Ni2Cu3Pt3Al2 [Pm] / PBEsol+DMFT / linear specific heat coefficient γ: 27.22 mJ/(mol K²)
L10 NiPt [P4/mmm], applied [001]–[100] shear of +4.5% / PBEsol+DMFT / linear specific heat coefficient γ: 14.088 mJ/(mol K²) [experiment: unstrained Pt0.5Ni0.5 (alloy, disordered fcc, Fm-3m): Sommerfeld coefficient 12.81 mJ/(mol K²) (polycrystal, disordered, low-temperature specific heat)]
Ti3Mn2Fe [P4/mmm], (001) plane strained biaxially by +3% / PBEsol+DMFT / linear specific heat coefficient γ: 18.912 mJ/(mol K²)
Ti2InN [P63/mmc] / PBEsol+DMFT / linear specific heat coefficient γ: 7.408 mJ/(mol K²)
Ti4WC4 [I4/m] / PBEsol+DMFT / linear specific heat coefficient γ: 8.694 mJ/(mol K²)
β-FeB [Pnma] / PBEsol+DMFT / linear specific heat coefficient γ: 20.04 mJ/(mol K²) [experiment: Sommerfeld coefficient 10.33 mJ/(mol K²)]
Nb2TaAl [P4/mmm] / PBEsol+DMFT / linear specific heat coefficient γ: 6.820 mJ/(mol K²)
Ca2ReRh3 [R-3m] / PBEsol+DMFT / linear specific heat coefficient γ: 8.256 mJ/(mol K²)
VRuIrGa [F-43m], at 4.5 GPa / PBEsol+DMFT / linear specific heat coefficient γ: 18.968 mJ/(mol K²)
HfPdCuGe2 [I-4m2] / PBEsol+DMFT / linear specific heat coefficient γ: 3.180 mJ/(mol K²)
LaMn2AlGaSi [P4mm] / PBEsol+DMFT / linear specific heat coefficient γ: 46.662 mJ/(mol K²)
CrIr3 [Pm-3m] / PBEsol+DMFT / linear specific heat coefficient γ: 16.136 mJ/(mol K²)
Pt2Cu, (001)-cut slab, ~11 Å thick, outermost Pt replaced by Pd / PBEsol+DMFT / linear specific heat coefficient γ: 10.008 mJ/(mol K²)
TiP4 [C2/m] / PBEsol+DMFT / linear specific heat coefficient γ: 8.170 mJ/(mol K²)
CrCo3, (0001) film, about 8 Å thick, with Ir for the outermost Co / PBEsol+DMFT / linear specific heat coefficient γ: 18.340 mJ/(mol K²)
La2Rh2Sb [Immm] / PBEsol+DMFT / linear specific heat coefficient γ: 5.765 mJ/(mol K²)
PdNi5Te6Se2 [R3m] / PBEsol+DMFT / linear specific heat coefficient γ: 30.18 mJ/(mol K²)
Ti2Cr2C3 [R-3m] / PBEsol+DMFT / linear specific heat coefficient γ: 15.687 mJ/(mol K²)
Mo2Br7Cl [Cm] / PBEsol+DMFT / linear specific heat coefficient γ: 46.96 mJ/(mol K²)
Zn2Ni12CuAg [Cmmm], -2.25% biaxial strain in the (001) plane, other dimensions held / PBEsol+DMFT / linear specific heat coefficient γ: 157.78 mJ/(mol K²)
Ti9In2GaN3 [P-3m1] / PBEsol+DMFT / linear specific heat coefficient γ: 44.97 mJ/(mol K²)
Ti4SnN2O [P-6m2] / PBEsol+DMFT / linear specific heat coefficient γ: 12.256 mJ/(mol K²)
LaNiSnSi [Cmcm] / PBEsol+DMFT / linear specific heat coefficient γ: 4.216 mJ/(mol K²)
MoMnFeAl [F-43m] / PBEsol+DMFT / linear specific heat coefficient γ: 2.672 mJ/(mol K²)
VFe2Pt2 [C2/m], [010] axis strained uniaxially by -1% / PBEsol+DMFT / linear specific heat coefficient γ: 51.45 mJ/(mol K²)
BaSrCo4P8 [P4/mmm] / PBEsol+DMFT / linear specific heat coefficient γ: 25.63 mJ/(mol K²)
Ti4InN2S [P-6m2], (11-20) plane strained biaxially by +1.2% / PBEsol+DMFT / linear specific heat coefficient γ: 12.008 mJ/(mol K²)
MoInO4 [P2_1/c] / PBEsol+DMFT / linear specific heat coefficient γ: 15.354 mJ/(mol K²)
CrRuTe [Cmcm], at 4 GPa / PBEsol+DMFT / linear specific heat coefficient γ: 11.496 mJ/(mol K²)
Hf3VSe7Te [P3m1] / PBEsol+DMFT / linear specific heat coefficient γ: 33.89 mJ/(mol K²)
Ta7V [Pmmm] / PBEsol+DMFT / linear specific heat coefficient γ: 29.008 mJ/(mol K²)
Ti3WRu2, (110) film, about 9 Å thick, with Ir for the outermost Ru / PBEsol+DMFT / linear specific heat coefficient γ: 13.500 mJ/(mol K²)